Computed values

Calculations on HfH2SeS in C2/m with SevenNet-0+D3(BJ) (machine-learned potential) yield a formation energy of -0.92 eV/atom.